Crystal	Space group	System	Method	Remark	Result
Au4Ga2Sn	R-3m, #166	-	DFT (r2SCAN)	-	imaginary part of the interband dielectric function at 0.5 eV 94; imaginary part of the interband dielectric function at 0.75 eV 53; imaginary part of the interband dielectric function at 1 eV 38; imaginary part of the interband dielectric function at 1.25 eV 36; imaginary part of the interband dielectric function at 1.5 eV 27; imaginary part of the interband dielectric function at 2 eV 17
Y3Bi5O12	I-43m, #217	at a temperature of 300 K	DFT (r2SCAN)	-	third-order anharmonic force in classically sampled thermal configurations as a percent of the harmonic force 16; four-phonon percentage of the total scattering rate of heat-carrying phonons 8; percent of lattice heat conduction due to interband phonon tunneling 38
hexagonal Fe3Sn	-	dilute limit of Si doping	DFT (r2SCAN)	it replaces Sn; with a chemical potential of 0.0 eV for the replaced atom	ΔH_sol (elemental solute reference) -0.40 eV
CaZrPbO5	P-1	-	r²SCAN+rVV10	doubtful: it includes the strain energy of another functional's geometry	formation energy from the elements -2.6 eV/atom
ZrNbW14	Cmmm, #65	-	DFT (r2SCAN)	-	4d orbital population per Zr atom (occupied states) 3.3; Zr 4d-band center vs. EF (occupied states) -2.36 eV; 4d orbital population per Nb atom (occupied states) 4.2; Nb 4d-band center vs. EF (occupied states) -2.50 eV; 5d orbital population per W atom (occupied states) 4.9; W 5d-band center vs. EF (occupied states) -2.86 eV
CsBiCdI6	P312, #149	-	r²SCAN+rVV10	-	average Cs Bader charge 0.84 e; average Bi Bader charge 1.22 e; average Cd Bader charge 0.92 e; average I Bader charge -0.50 e
Cs3PSe4	Pnma	-	r²SCAN+rVV10	-	formation energy from the elements -1.1 eV/atom
SrMg2Sn	P4/nmm, #129	-	DFT (r2SCAN)	-	Sr-4d N(EF) per eV per Sr atom 0.25; Sn-5s N(EF) per eV per Sn atom 0.012; Sn-5p N(EF) per eV per Sn atom 0.15